Computed values

formula	symmetry	functional	remark	result
FrNa2O4Ta	No. 121	HSE	-	unit cell volume 300.9 Å³; number of formula units Z 2
SrMg6Cd2	P4/mmm	r²SCAN	-	volume of the conventional unit cell (Z = 1) 226.1 Å³; volume per atom 25.12 Å³
ilmenite NaO3Sb	-	PET-OMat-S (machine-learned potential)	-	volume of the conventional unit cell (hexagonal axes, 30 atoms) 407.9 Å³
CrGaO3	No. 148	r²SCAN	-	unit cell volume (hexagonal axes, 30 atoms) 290.4 Å³
CsF6KTi	No. 149	rev-vdW-DF2	-	unit cell volume 199.7 Å³; number of formula units Z 1
Al2As4In3Sb	No. 44	r2SCAN+D3(BJ)	-	volume of the unit cell (20 atoms) 539.1 Å³
Cs3I4Rb	No. 229	r²SCAN	-	unit-cell volume 765.0 Å³; number of atoms in the cell 16
GeTa	No. 194	GGA-PBE	-	cell volume (4 atoms) 88.83 Å³
CoIr2W	No. 40	BEEF-vdW	doubtful	unit-cell volume 223.6 Å³; number of atoms in the cell 16
In2MgSr	No. 225	r2SCANh	-	unit cell volume (16 atoms) 439.5 Å³
antiperovskite Ca3OPb	-	GGA-PBEsol	-	volume of the conventional unit cell (Z = 1) 110.9 Å³
BeCdGeO4	No. 82	MS0	-	volume of the unit cell (14 atoms) 169.5 Å³
CaLaMgO6Ta	No. 7	r²SCAN	-	unit-cell volume (20 atoms) 246.6 Å³; volume per atom 12.33 Å³
GaAl3N4	P-43m	GGA-PBE	-	unit cell volume 87.91 Å³; number of formula units Z 1; volume per atom 10.99 Å³
Be4ReW	No. 186	r²SCAN	-	conventional cell volume (12 atoms) 120.2 Å³
C2N2VZr3	No. 187	GGA-PBEsol	-	unit cell volume 89.40 Å³; number of atoms in the cell 8; volume per atom 11.18 Å³
Al4Ba	No. 139	LDA	-	unit-cell volume (10 atoms) 224.1 Å³
Cs2Mg3Te4	No. 72	r²SCAN	-	unit-cell volume 1387 Å³; number of formula units Z 4
GeSSc2	No. 166	MS0	-	unit-cell volume (hexagonal axes) 234.6 Å³; number of formula units Z 3
Al2In3P5	No. 160	PET-OMat-S (machine-learned potential)	-	unit cell volume (hexagonal axes) 722.6 Å³; number of atoms in the cell 30
HfO4Zr	No. 119	r²SCAN	-	unit cell volume (12 atoms) 170.2 Å³
Ga10La2Pt	No. 139	r²SCAN	-	cell volume V (26 atoms) 508.8 Å³; volume per atom 19.57 Å³
TlAsSe2	R3m	LC-ωPBE+SOC	-	unit-cell volume (hexagonal axes, Z = 3) 310.4 Å³; volume per atom 25.86 Å³
Mg2Au2Ga	P4/mbm	r²SCAN	-	conventional cell volume 185.2 Å³; number of atoms in the cell 10
Ir2MnTa	No. 119	r²SCAN	not the ground state	unit cell volume (Z = 2) 118.9 Å³
AgBaCl6La	No. 143	r2SCAN+rVV10	-	unit cell volume 226.5 Å³; number of atoms in the cell 9
MgCdS2	P3m1	r²SCAN	-	unit cell volume 96.16 Å³; number of formula units Z 1; volume per atom 24.04 Å³
RbBa2BiO	P4/mmm	r2SCAN+rVV10	-	unit cell volume (Z = 1) 160.6 Å³; volume per atom 32.12 Å³
BiCuO2	No. 99	r²SCAN	-	volume of the unit cell (4 atoms) 58.34 Å³; volume per atom 14.59 Å³
Bi2Te3	No. 163	r2SCAN+D4	-	unit-cell volume 2591 Å³; number of formula units Z 14; volume per atom 37.02 Å³
N2OTaY	No. 14	MACE-MPA-0 (machine-learned potential)	-	cell volume V (20 atoms) 256.8 Å³
NbRe3Se6Te2	No. 156	r2SCAN+D3(BJ)	-	unit cell volume (Z = 1) 265.9 Å³; volume per atom 22.16 Å³